Calculated properties

| formula | symmetry | method | remark | result |
|---|---|---|---|---|
| tetragonal K3NbO4 | I4/mmm, #139 | DFT-r2SCAN | - | volume of the unit cell 258.4 Å³; number of formula units Z 2 |
| Mo2Ru2N | P63/mmc | DFT-r2SCAN | - | unit-cell volume 126.1 Å³; number of atoms in the cell 10; volume per atom 12.61 Å³ |
| tetragonal Au2CuZn | P4/mmm, #123 | MACE-MPA-0 (machine-learned potential) | doubtful: it relaxed to a cell whose proportions differ from the given one's by over 8% | conventional cell volume 62.57 Å³; number of atoms in the cell 4; volume per atom 15.64 Å³ |
| orthorhombic LaCo2As3 | Pbcm, #57 | r²SCAN+rVV10 | - | unit cell volume (24 atoms) 414.7 Å³ |